{"formula": "SrCa", "sg": "P4/nmm", "xc": "r²SCAN", "magnetic moment at the Sr site [μ_B]": 0.07, "magnetic moment at the Ca site [μ_B]": 0.06}